HSE06+D3 predicts that zinc dichloride [P-3m1, trigonal] has a magnetic moment of 0.0 μ_B/atom.
r2SCAN gives InZnPdTi [F-43m, cubic] a real part ε_1 of the complex permittivity for 633 nm light of 2.5 and an imaginary part of the dielectric function at 633 nm of 13.